DFT results

When In2ZrBr6 (P4/mnc) is calculated with r2SCAN+rVV10, the energy of formation is -1.24 eV per atom.